Calculated properties

Q: What does SevenNet-0 (machine-learned potential) give for NaBaHfBiO₆ (space group No. 131)?
A: The unit cell volume (Z = 2) is 296.2 Å³.